Pr2Tm3Ru2 [C2/c, monoclinic] | r2SCAN | cell volume per atom 26.1 Å³/atom
Ba3NaTa4Ir4 [I4mm, tetragonal] | SG4 | cell volume per atom 25.5 Å³/atom
ZnHfO3 [P21, monoclinic] | r2SCAN | cell volume per atom 11.6 Å³/atom
FrCsAgAlCl6 [F-43m, cubic] | r2SCAN | cell volume per atom 27.1 Å³/atom
Cs2MgTiS4 [Fddd, orthorhombic] | r2SCAN+rVV10 | cell volume per atom 31.6 Å³/atom
La2Mn3ZnGe4 [P-4m2, tetragonal] | r2SCAN | cell volume per atom 19.7 Å³/atom
TbCoC2 [Amm2] | r2SCAN | cell volume per atom 12.0 Å³/atom
CuHg2GaTe3S [Cm, monoclinic], +3.6% isotropic strain within the (001) plane | LDA | cell volume per atom 28.1 Å³/atom
Cu5Si [C2/m] | r2SCAN | cell volume per atom 11.6 Å³/atom
Fr3Mg2F7 [I4/mmm, tetragonal] | r2SCAN | cell volume per atom 17.9 Å³/atom
Ca7Ni4Si13 [P4/m, tetragonal] | r2SCAN | cell volume per atom 17.5 Å³/atom
KEuO2 [R-3m, rhombohedral] | MACE-MPA-0 (machine-learned potential) | cell volume per atom 17.4 Å³/atom